When Ca4AsSeSCl in I-4m2, tetragonal is calculated with r2SCAN+D3(BJ)-ATM, the volume of the conventional unit cell is 396.5 Å³ and the number of formula units Z is 2.
We ran PBEsol on delta-TaN and found that its unit-cell volume (Z = 4) is 84.01 Å³.
We ran GFN1-xTB (tight binding) on Mo3ReS8 in Pm, monoclinic (remark: doubtful: it relaxed to a cell whose proportions differ from the given one's by over 8%) and found that its unit cell volume is 210.3 Å³, its number of atoms in the cell is 12 and its volume per atom is 17.52 Å³.
When HfZrW2Mo2 in Imm2 is calculated with PET-OMAD-S (machine-learned potential), the volume of the conventional unit cell is 214.2 Å³, the number of atoms in the cell is 12 and the volume per atom is 17.85 Å³.
When Co3Ir7 in C2/m, monoclinic is calculated with r²SCAN, the volume of the unit cell (20 atoms) is 267.2 Å³ and the volume per atom is 13.36 Å³.
When BaLa2Ga2As4 in P2_1/c, monoclinic is calculated with r²SCAN, the cell volume (Z = 4) is 1005 Å³.
When Ba3PtZn2 in Pnma is calculated with r²SCAN, the unit-cell volume is 840.2 Å³, the number of atoms in the cell is 24 and the volume per atom is 35.01 Å³.
We ran PET-OMat-S (machine-learned potential) on MnCo2Pt in Pmm2, orthorhombic and found that its unit cell volume is 51.09 Å³, its number of formula units Z is 1 and its volume per atom is 12.77 Å³.